According to r²SCAN+rVV10, Pnma YFeO3(001) on I4mm BaSrTi2O6(100) [perovskite (110)] has a work of separation of 2.79 J/m², a shortest distance across of 1.96 Å and an interface dipole of 0.07 eV.

According to r²SCAN+rVV10, cubic Al(111) deposited on cubic ZrRh3(111) has a work of separation of 4.82 J/m², a shortest distance across of 2.49 Å and a contact potential of -0.484 eV.

At the r²SCAN+rVV10 level, the thortveitite-type Y2Si2O7(110)/Cu(111) interface (remark: this method failed a lab check: a work of adhesion's change between two substrates) shows a work of separation of 0.87 J/m², a work of adhesion (at most twice the metal's surface energy) of 0.87 J/m² and a contact angle of 122 degrees.

According to r²SCAN+rVV10, F-43m ZnTe(110) on P63/m Ba4Ta2O9(10-10) has a work of separation of 0.57 J/m², a shortest distance across of 1.93 Å and an interface dipole of 2.19 eV.